LaSb₅O₁₂ (R3̄m), temperature: 600 K
functional: r²SCAN
lattice thermal conductivity κ_L in the a direction: 3.3 W/(m K)
b-direction phonon thermal conductivity k_ph: 3.3 W/(m K)
κ_L,c: 1.9 W/(m K)

Li₂Tl₃NpSe₆ (C2/m)
functional: r2SCAN+rVV10
electronic density of states N(E_F) with SO coupling: 0.35 per eV per atom

BeAu₂O₄ (Fddd)
functional: r2SCAN+rVV10
density ρ: 9.93 g/cm³
energy relative to the most stable decomposition products: 187 meV per atom
crystal binding energy relative to isolated atoms: 4.08 eV/atom

Bi₄In₂S₉ (P3̄c1), free carriers (electrons)
functional: r2SCAN with spin–orbit coupling
remark: The undoped crystal's own electrons and holes change the coefficient by 10 μV/K or more up to 10¹⁹ per cm³ at 900 K, and the second set's often at heavier doping and lower temperature too. Those values hang on the gap, and on giving electrons and holes the same relaxation time. r2SCAN usually makes a gap too narrow. HSE06 gives these bands a gap of 0.86 eV
S at carrier concentration 1e+18 cm⁻³ and T = 300 K: -378 uV/K
S at carrier concentration 1e+19 cm⁻³ and T = 300 K: -189 uV/K
S at carrier concentration 1e+20 cm⁻³ and T = 300 K: -59 uV/K
S at carrier concentration 1e+21 cm⁻³ and T = 300 K: -41 uV/K

NaSbBr2F4 (P42/m)
functional: r²SCAN
mean Na Bader volume: 9.4 Å³
mean Sb Bader volume: 10.2 Å³
mean Br Bader volume: 38.0 Å³
mean F Bader volume: 17.3 Å³

Hg4CdSe5 (I-4m2)
functional: r2SCAN+rVV10
elongation ratio of the Wulff shape: 1
Wulff shape flatness: 1.32
area-weighted mean surface energy from the Wulff construction: 0.32 J/m^2
formation energy of a 5-nanometer particle: -0.250 eV/atom
sphericity Ψ of the equilibrium particle shape: 0.91

CaCo4N4 (I4/m), double counting: fixed, bands: r2scan, kelvin: 600
functional: r2SCAN+DMFT at 600 K with a fixed double counting, paramagnetic
PM-state E_gap (DMFT): 0.0 eV
m*/m_band (DMFT): 1.39
DMFT electronic specific heat coefficient per formula unit: 26.1 mJ/(mol K²)
largest long-lived local moment of the paramagnet along a single axis from dynamical mean-field theory: 0.25 μB
largest equal-time local moment ⟨m_z²⟩^(1/2) from dynamical mean-field theory (DMFT): 1.54 μB

Si0.96875Sn0.03125/Si0.21875Ge0.78125 on Si(001)
functional: HSE06 with spin–orbit coupling
CBM of Si₀.₂₁₈₇₅Ge₀.₇₈₁₂₅ relative to Si₀.₉₆₈₇₅Sn₀.₀₃₁₂₅: 0.299 eV
VBM of Si₀.₉₆₈₇₅Sn₀.₀₃₁₂₅ relative to Si₀.₂₁₈₇₅Ge₀.₇₈₁₂₅: -0.680 eV
calculated bandgap of Si₀.₉₆₈₇₅Sn₀.₀₃₁₂₅: 0.971 eV
calculated bandgap of Si₀.₂₁₈₇₅Ge₀.₇₈₁₂₅: 0.590 eV